1. Ti2Zn3 [P4/m]: r²SCAN (remark: metallic, and in good metals electrons carry most of the heat) K/μ 2.23, longitudinal sound velocity vL 5.22 km/s, speed of sound (transverse waves) 2.76 km/s, mean sound speed 3.09 km/s, Debye temperature (ΘD) 372 K, theoretical minimum κL 0.98 W/(m·K)
2. Zr2TiNbN [P4/mmm]: r²SCAN (remark: metallic, and in good metals electrons carry most of the heat) K/μ 1.89, longitudinal sound velocity vL 6.49 km/s, speed of sound (transverse waves) 3.61 km/s, mean sound speed 4.02 km/s, Debye temperature (ΘD) 467 K, theoretical minimum κL 1.2 W/(m·K)
3. SrRh2Zn2 [I4/mmm]: r²SCAN K/μ 3.44, longitudinal sound velocity vL 4.11 km/s, speed of sound (transverse waves) 1.88 km/s, mean sound speed 2.12 km/s, Debye temperature (ΘD) 237 K, theoretical minimum κL 0.62 W/(m·K)
4. Y2RhPd3Ga4 [P-4m2]: r²SCAN (remark: metallic, and in good metals electrons carry most of the heat) K/μ 5.12, longitudinal sound velocity vL 4.42 km/s, speed of sound (transverse waves) 1.74 km/s, mean sound speed 1.97 km/s, Debye temperature (ΘD) 223 K, theoretical minimum κL 0.64 W/(m·K)
5. Ba3Ag2In9 [Immm]: r²SCAN (remark: metallic, and in good metals electrons carry most of the heat) K/μ 1.59, longitudinal sound velocity vL 3.31 km/s, speed of sound (transverse waves) 1.94 km/s, mean sound speed 2.15 km/s, Debye temperature (ΘD) 210 K, theoretical minimum κL 0.43 W/(m·K)
6. MnTiV4O12 [C2]: r2SCAN+U K/μ 1.60, longitudinal sound velocity vL 5.38 km/s, speed of sound (transverse waves) 3.14 km/s, mean sound speed 3.49 km/s, Debye temperature (ΘD) 432 K, theoretical minimum κL 1.1 W/(m·K)
7. Mo2SeS3 [P3m1]: r2SCAN+rVV10 K/μ 1.46, longitudinal sound velocity vL 4.45 km/s, speed of sound (transverse waves) 2.66 km/s, mean sound speed 2.95 km/s, Debye temperature (ΘD) 331 K, theoretical minimum κL 0.77 W/(m·K)
8. YPd12Bi3 [P4/mmm]: r²SCAN (remark: metallic, and in good metals electrons carry most of the heat) K/μ 3.40, longitudinal sound velocity vL 4.03 km/s, speed of sound (transverse waves) 1.85 km/s, mean sound speed 2.09 km/s, Debye temperature (ΘD) 241 K, theoretical minimum κL 0.65 W/(m·K)
9. Rb3Mo2Br9 [P63/mmc]: r2SCAN+U+rVV10 K/μ 3.64, longitudinal sound velocity vL 2.27 km/s, speed of sound (transverse waves) 1.02 km/s, mean sound speed 1.15 km/s, Debye temperature (ΘD) 108 K, theoretical minimum κL 0.24 W/(m·K)
10. La2PdAgGe2 [P-6m2]: r²SCAN (remark: metallic, and in good metals electrons carry most of the heat) K/μ 2.41, longitudinal sound velocity vL 4.17 km/s, speed of sound (transverse waves) 2.15 km/s, mean sound speed 2.41 km/s, Debye temperature (ΘD) 250 K, theoretical minimum κL 0.57 W/(m·K)
11. Y2Ni2Cu3 [C2/m]: r²SCAN (remark: metallic, and in good metals electrons carry most of the heat) K/μ 2.92, longitudinal sound velocity vL 4.61 km/s, speed of sound (transverse waves) 2.24 km/s, mean sound speed 2.51 km/s, Debye temperature (ΘD) 297 K, theoretical minimum κL 0.79 W/(m·K)
12. La2PdIn8 [P4/mmm]: r²SCAN (remark: metallic, and in good metals electrons carry most of the heat) K/μ 1.92, longitudinal sound velocity vL 3.68 km/s, speed of sound (transverse waves) 2.04 km/s, mean sound speed 2.27 km/s, Debye temperature (ΘD) 229 K, theoretical minimum κL 0.50 W/(m·K)
13. Sc4ZrPd5 [P4/mmm]: r²SCAN (remark: metallic, and in good metals electrons carry most of the heat) K/μ 3.38, longitudinal sound velocity vL 4.85 km/s, speed of sound (transverse waves) 2.24 km/s, mean sound speed 2.52 km/s, Debye temperature (ΘD) 286 K, theoretical minimum κL 0.76 W/(m·K)
14. Ca2Au3Sb [Pmm2]: r²SCAN (remark: metallic, and in good metals electrons carry most of the heat) K/μ 2.47, longitudinal sound velocity vL 3.20 km/s, speed of sound (transverse waves) 1.64 km/s, mean sound speed 1.84 km/s, Debye temperature (ΘD) 192 K, theoretical minimum κL 0.44 W/(m·K)
15. Ba2Mn2F11 [P32]: r2SCAN+U K/μ 2.06, longitudinal sound velocity vL 3.86 km/s, speed of sound (transverse waves) 2.09 km/s, mean sound speed 2.34 km/s, Debye temperature (ΘD) 284 K, theoretical minimum κL 0.75 W/(m·K)
16. manaksite (KNaMnSi4O10): r2SCAN+U K/μ 1.67, longitudinal sound velocity vL 5.78 km/s, speed of sound (transverse waves) 3.34 km/s, mean sound speed 3.71 km/s, Debye temperature (ΘD) 458 K, theoretical minimum κL 1.2 W/(m·K)
17. Ga4VO8 [C2/m]: r2SCAN+U K/μ 2.16, longitudinal sound velocity vL 7.30 km/s, speed of sound (transverse waves) 3.90 km/s, mean sound speed 4.36 km/s, Debye temperature (ΘD) 583 K, theoretical minimum κL 1.7 W/(m·K)
18. Ca5CdO6 [C2/m]: r²SCAN K/μ 1.62, longitudinal sound velocity vL 7.29 km/s, speed of sound (transverse waves) 4.25 km/s, mean sound speed 4.71 km/s, Debye temperature (ΘD) 587 K, theoretical minimum κL 1.5 W/(m·K)
19. Co3Pt4Cu [P4/mmm]: r²SCAN (remark: metallic, and in good metals electrons carry most of the heat) K/μ 2.46, longitudinal sound velocity vL 4.68 km/s, speed of sound (transverse waves) 2.40 km/s, mean sound speed 2.69 km/s, Debye temperature (ΘD) 338 K, theoretical minimum κL 0.94 W/(m·K)
20. CuZnF5 [C2/c]: r²SCAN K/μ 2.86, longitudinal sound velocity vL 5.24 km/s, speed of sound (transverse waves) 2.56 km/s, mean sound speed 2.87 km/s, Debye temperature (ΘD) 376 K, theoretical minimum κL 1.1 W/(m·K)
21. Ca2PdCuN [P4/mmm]: r²SCAN (remark: metallic, and in good metals electrons carry most of the heat) K/μ 1.76, longitudinal sound velocity vL 5.37 km/s, speed of sound (transverse waves) 3.05 km/s, mean sound speed 3.40 km/s, Debye temperature (ΘD) 387 K, theoretical minimum κL 0.94 W/(m·K)
22. AgCu5F12 [P-1]: r²SCAN K/μ 2.98, longitudinal sound velocity vL 4.67 km/s, speed of sound (transverse waves) 2.25 km/s, mean sound speed 2.53 km/s, Debye temperature (ΘD) 328 K, theoretical minimum κL 0.97 W/(m·K)
23. Y3Pt2Ga4 [C2/m]: r²SCAN (remark: metallic, and in good metals electrons carry most of the heat) K/μ 1.91, longitudinal sound velocity vL 4.42 km/s, speed of sound (transverse waves) 2.45 km/s, mean sound speed 2.73 km/s, Debye temperature (ΘD) 300 K, theoretical minimum κL 0.70 W/(m·K)
24. chlorapatite (Ca5(PO4)3Cl) [P63/m]: r²SCAN K/μ 1.81, longitudinal sound velocity vL 6.56 km/s, speed of sound (transverse waves) 3.70 km/s, mean sound speed 4.12 km/s, Debye temperature (ΘD) 522 K, theoretical minimum κL 1.4 W/(m·K)